Li8CuN3 (C2/m) / r²SCAN shifted to the HSE06 gap / static refractive index n(0) 2.30 / clamped-ion dielectric permittivity ε(∞) 5.29 / n at 589 nm 2.68 / long-wavelength refractive-index anisotropy 0.291 / Δn at 589 nm 0.642 / absorption threshold for vertical transitions at α = 1 μm⁻¹ 2.11 eV
Ta3V2Ru (P4/mmm) / r²SCAN / CIELAB lightness 79 / CIELAB a* 2 / CIE b* 3 / C* 4
MnBr2·2H2O (C2/m) / r²SCAN+U+rVV10 / electron effective mass m* 0.37 m_0
Ge/GaAs0.5Sb0.5 on In0.25Ga0.75As(110) / HSE06 + spin-orbit coupling (remark: this method failed a lab check: barrier for electrons) / conduction band offset ΔE_c (positive if lower in Ge) 0.385 eV
La3 Np1 S8 Tl4 (R-3m) / r²SCAN+rVV10 / first-neighbor distance r(Np–S) 2.83 angstrom / first-neighbor distance r(La–S) 2.88 angstrom / first-neighbor distance r(Tl–S) 3.24 angstrom
Bi2 Cd1 Ge1 O6 (Pbcn), T/K = 300 / r²SCAN / frequency at which the normalised accumulated lattice thermal conductivity for 100 nm crystallites reaches 50% 56 1/cm / frequency at which the normalised accumulated lattice thermal conductivity for 100 nm crystallites reaches 90% 456 1/cm
BiAs (bismuth arsenide) (Pnma) / HSE06+D3 / computed energy gap 0.00 eV
In2 Sb3 Sn1 (Cc) / r²SCAN+rVV10 / Fermi-level DOS including spin-orbit effects 0.34 per eV per atom
Al1 Rh2 Si1 (Cmcm) / r²SCAN / Si-site V_zz -4.43 ×10²¹ V/m² / asymmetry parameter η of the Si EFG tensor 0.52
Heusler Ni2MnSb (Fm-3m) / r²SCAN / imaginary part of the interband dielectric function at 0.5 eV 24 / imaginary part of the interband dielectric function at 0.75 eV 11 / imaginary part of the interband dielectric function at 1 eV 11 / imaginary part of the interband dielectric function at 1.25 eV 13 / imaginary part of the interband dielectric function at 1.5 eV 13 / imaginary part of the interband dielectric function at 2 eV 11
Ge3As2Te6 (R3m) / HSE06 + spin-orbit coupling / Seebeck coefficient at zero doping and T = 600 K 39 μV K⁻¹ / Seebeck coefficient at zero doping and T = 900 K 22 μV K⁻¹
Hf2Co2PdAl5 (P4/mbm) / r²SCAN / hafnium 5d occupation number per atom 3.1 / mean energy of the filled hafnium 5d states measured from the Fermi level -2.46 eV / cobalt 3d occupation number per atom 8.0 / mean energy of the filled cobalt 3d states measured from the Fermi level -1.74 eV / palladium 4d occupation number per atom 9.3 / mean energy of the filled palladium 4d states measured from the Fermi level -3.55 eV
Al1 Cu2 In1 Te4 (I-42m), point defect Mg_{Al}, optimal growth conditions for forming the defect / r²SCAN+rVV10 with HSE06 band edges / E_f(q = 0, E_F = E_VBM) 0.71 eV / E_f(q = -1, E_F = E_VBM) 0.75 eV
Cu1 Pd3 Se6 (R3) / r²SCAN / imaginary part of the interband dielectric function at 3 eV 8.7 / imaginary part of the interband dielectric function at 5 eV 3.0
Pb2ScAlSe5 (Cmc21) / r²SCAN+rVV10 / average Bader charge of Pb 1.00 e / average Bader charge of Sc 1.80 e / average Bader charge of Al 2.22 e / average Bader charge of Se -1.21 e
Ba8 Sr2 Zn1 (Immm) / r²SCAN / net magnetization 0.07 μB per atom
Pt2 Ti1 Zn2 (C2/m) / r²SCAN / formation energy per atom -0.68 eV per atom
In1 Pt5 Sb1 (P4/mmm) / r²SCAN / platinum 5d occupation number per atom 9.1 / mean energy of the filled platinum 5d states measured from the Fermi level -3.33 eV / indium 5s occupation number per atom 1.1 / mean energy of the filled indium 5s states measured from the Fermi level -6.86 eV / indium 5p occupation number per atom 2.1 / mean energy of the filled indium 5p states measured from the Fermi level -4.87 eV
Cu1 In1 Pd2 (P4/mmm) / r²SCAN / resistivity–mean free path product along the worst axis 22.3 ×10⁻¹⁶ Ω m²
C1 N1 Zr2(31-1) surface (C2/m) / r²SCAN / surface energy γ 1.63 J/m2
Li3P7 (trilithium heptaphosphide) (P2_12_12_1), T/K = 300 / r²SCAN / median mean free path of heat carriers 16 nm / median velocity of the phonons responsible for heat conduction 2.2 km/s / median lifetime of heat-carrying phonons 6.7 ps
Rb4ThMo4O16 (C2/c), Nb on Th's site / HSE06 / charge-state transition level (0/+) referenced to the VBM 3.51 eV / charge-state transition level (0/+) under the CBM 1.63 eV / charge-state transition level (-/0) referenced to the VBM 4.37 eV / charge-state transition level (-/0) under the CBM 0.78 eV
Ba2 P1 Pd4 Sb3 (P-4m2) / r²SCAN / first-neighbor distance r(Pd–P) 2.63 angstrom / first-neighbor distance r(Pd–Sb) 2.63 angstrom / first-neighbor distance r(Ba–Sb) 3.49 angstrom
Ni1 O10 P2 V2(010) surface (P2_1/c), top layer a half layer of O, then V, from the bulk band edges / HSE06 / CBM depth below vacuum 3.91 eV